Formula & Space group & Functional & Result \\
\hline
rhombohedral InSbSe2 & #160 & LDA & conventional cell volume (hexagonal axes, Z = 3) 323.8 Å³ \\
rhombohedral As2SeTe2 & #166 & LDA & unit cell volume (hexagonal axes) 375.9 Å³; number of formula units Z 3; volume per atom 25.06 Å³ \\
triclinic GdWO4Br & #2 & r²SCAN & volume of the conventional unit cell 512.4 Å³; number of formula units Z 4 \\
Cs2KZrSF5 & I4mm & r²SCAN & volume of the conventional unit cell 465.4 Å³; number of formula units Z 2 \\
tetragonal GeGa2S4 & #119 & PET-OMAD-S (machine-learned potential) & unit cell volume (Z = 2) 258.7 Å³; volume per atom 18.48 Å³ \\
tetragonal Y5Pd2In & #140 & r²SCAN & conventional cell volume (32 atoms) 836.5 Å³; volume per atom 26.14 Å³ \\
monoclinic Ni4Ge3As9 & #8 & PBE & cell volume V (Z = 2) 584.6 Å³; volume per atom 18.27 Å³ \\
trigonal Ni3ZnAl2 & #164 & r²SCAN & cell volume V 70.14 Å³; number of formula units Z 1 \\
orthorhombic Mn2CoNi & #47 & PET-OMat-S (machine-learned potential) & conventional cell volume 42.48 Å³; number of atoms in the cell 4 \\
rhombohedral Co3Pt3Fe2 & #160 & EAM (force field) & cell volume (hexagonal axes, 24 atoms) 305.7 Å³ \\
orthorhombic PtPd2Cd & #65 & MACE-MPA-0 (machine-learned potential) & unit-cell volume 132.1 Å³; number of atoms in the cell 8; volume per atom 16.51 Å³ \\
CuGeO3 & P21/c & PBEsol & volume of the conventional unit cell 205.8 Å³; number of atoms in the cell 20; volume per atom 10.29 Å³ \\
tetragonal Ba2Al2P2O & #139 & BLYP & cell volume (14 atoms) 354.3 Å³ \\
NiAs-type NiTe & P63/mmc & LDA & cell volume V 69.20 Å³; number of formula units Z 2 \\
monoclinic Al2SeS2 & #9 & r2SCAN+rVV10 & cell volume (20 atoms) 454.2 Å³ \\
cubic MgCaAuAg & #216 & LDA & unit cell volume 314.9 Å³; number of formula units Z 4 \\
NaLiO2 & Cm & PBEsol & unit cell volume 82.37 Å³; number of formula units Z 2 \\
InGaNAs & P3m1 & LDA & unit-cell volume 71.88 Å³; number of atoms in the cell 4; volume per atom 17.97 Å³ \\
monoclinic Sc2GeTe4 & #12 & LDA & unit cell volume (Z = 2) 388.1 Å³ \\
cubic Sn6SiO8 & #216 & HSE06 & cell volume 1116 Å³; number of formula units Z 4 \\
monoclinic WMo2CrC4 & #8 & PBEsol & unit cell volume (32 atoms) 311.8 Å³; volume per atom 9.743 Å³ \\
SrLaAg2Si2 & P-3m1 & HISS+SOC & unit cell volume 146.7 Å³; number of atoms in the cell 6; volume per atom 24.45 Å³ \\
rhombohedral LiSnBr3 & #161 & r2SCAN+rVV10 & cell volume (hexagonal axes) 862.5 Å³; number of atoms in the cell 30; volume per atom 28.75 Å³ \\
rhombohedral GaAlAs2 & #160 & PET-MAD-S 1.6 (machine-learned potential) & unit cell volume (hexagonal axes) 548.7 Å³; number of formula units Z 6 \\
tetragonal Co2Al2S5 & #119 & r2SCAN+rVV10 & volume of the conventional unit cell (144 atoms) 2500 Å³; volume per atom 17.36 Å³ \\
NiAs-type AlAs & - & HSE06 & unit cell volume (4 atoms) 72.02 Å³; volume per atom 18.00 Å³ \\
orthorhombic Nb2W3Sn & #65 & PET-OMat-S (machine-learned potential) & cell volume V 210.5 Å³; number of formula units Z 2 \\
BiCuPtS2 & Cmc21 & r²SCAN & cell volume (Z = 4) 399.6 Å³ \\
monoclinic Hg4O2BrF & #9 & r2SCAN+rVV10 & volume of the conventional unit cell 635.8 Å³; number of formula units Z 4 \\
tetragonal BaTiO3 & P4mm & PBEsol & volume of the conventional unit cell 64.06 Å³; number of formula units Z 1; volume per atom 12.81 Å³ \\
orthorhombic SrIBr & #62 & vdW-DF3-opt2 & conventional cell volume 448.1 Å³; number of formula units Z 4 \\
cubic AuSn2 & #225 & PET-OMAD-S (machine-learned potential) & cell volume V (Z = 4) 297.8 Å³; volume per atom 24.82 Å³ \\